Simulation summary

When electrons in NH₄Al(CO₃)(OH)₂ [Pnma] is calculated with r2SCAN + spin-orbit coupling, the maximum power factor divided by relaxation time at 600 K is 10 ×10¹⁰ W/(m K² s) and the maximum power factor divided by relaxation time at 900 K is 17 ×10¹⁰ W/(m K² s). We ran HSE06 + spin-orbit coupling on holes in Sc₂Te₃ [P3̄1c] and found that its Seebeck coefficient at 900 K and a carrier concentration of 1e+18 cm⁻³ is 239 μV K⁻¹, its Seebeck coefficient at 900 K and a carrier concentration of 1e+19 cm⁻³ is 279 μV K⁻¹ and its Seebeck coefficient at 900 K and a carrier concentration of 1e+20 cm⁻³ is 143 μV K⁻¹. When pyrite-type PtSb₂(110) surface (outermost layer Sb, subsurface PtSb) is calculated with r2SCAN, the electron work function is 4.6 eV. We ran HSE06 on Ge₃Cl₄Br₂ [P3̄m1] (cell parameters taken from Sn₃Cl₄Br₂) and found that its theoretical E_g is 2.9 eV. When KCu₃S₂(0001) surface [P3̄m1] is calculated with r2SCAN+rVV10, the surface ionisation energy is 3.3 eV. When UAm2N4 [Pbam] is calculated with r2SCAN, the number of electrons in occupied 5f states per Am atom is 6.3, the normalized first moment of the occupied Am 5f projected density of states about E_F is -0.70 eV, the number of electrons in occupied 2p states per N atom is 3.7 and the normalized first moment of the occupied N 2p projected density of states about E_F is -2.85 eV. We ran HSE06 on an O_N center in Si₂(CN₂)N₂ [Aea2] (on the 8b lattice site at 0.03, 0.09, 0.06) and found that its ZPL (e⁻ capture at q = +1) is 2.98 eV and its classical NMP barrier (e⁻ capture, initial charge state +1) is 0.01 eV. We ran r2SCAN+U on SrMg₁₄FeO₁₆ [Pmmm] and found that its rms displacement of Sr along the a axis at 298 K is 0.050 Å, its u_rms(Sr) along b at 298 K is 0.068 Å, its root mean square atomic displacement (Sr, ∥ c, 298 K) is 0.080 Å, its rms displacement of Mg along the a axis at 298 K is 0.073 Å, its u_rms(Mg) along b at 298 K is 0.069 Å and its root mean square atomic displacement (Mg, ∥ c, 298 K) is 0.070 Å. When PbCd₂ZnF₈ [P2/m] is calculated with r2SCAN, the formation energy relative to the convex hull is 64 meV atom⁻¹, the E_coh per atom is 3.60 eV atom⁻¹, the ρ_calc is 5.95 g/cm³ and the heat of formation with spin-orbit effects included is -2.441 eV atom⁻¹. We ran r2SCAN shifted to the HSE06 gap on FrCu(SO₄)₂ [P1̄] and found that its theoretical E_onset − E_g is 0.03 eV, its energy at which direct absorption first reaches 10 per micrometre is 2.40 eV, its α_dir(589 nm) is 0.00 per μm and its η_max of an ideal 0.5 μm thick solar cell (direct transitions only) is 17.3 %. We ran r2SCAN+rVV10 shifted to the HSE06 gap on C₄H₈Br₂N₄ [P2₁/c] and found that its energy at which direct absorption first reaches 1 per micrometre is 4.90 eV, its theoretical E_onset − E_g is 0.07 eV, its energy at which direct absorption first reaches 10 per micrometre is 5.18 eV, its α_dir(589 nm) is 0.00 per μm and its η_max of an ideal 0.5 μm thick solar cell (direct transitions only) is 0.0 %. When CsBaNbSe₄ [P2₁/m] is calculated with r2SCAN+rVV10, the number of electrons in occupied 5p states per Cs atom is 6.0, the band center ε_5p − E_VBM of occupied Cs states is -7.67 eV, the number of electrons in occupied 5p states per Ba atom is 6.0, the band center ε_5p − E_VBM of occupied Ba states is -12.47 eV, the number of electrons in occupied 4d states per Nb atom is 4.0 and the number of electrons in occupied 4p states per Se atom is 4.8. We ran r2SCAN on HfFe₄Pd [F4̄3m] and found that its magnetization is 1.36 T and its spin polarisation P(E_F) is -72 %. We ran r2SCAN on Pd₃Ag₅ [Cmmm] and found that its density of states at the Fermi level is 0.28 per eV per atom. When Y4GeCSb [Cmcm] is calculated with r2SCAN, the ρλ along the worst axis is 32.1 ×10⁻¹⁶ Ω m². We ran r2SCAN on CaGdAl₄ [F4̄3m] and found that its formation enthalpy is -0.4 eV atom⁻¹.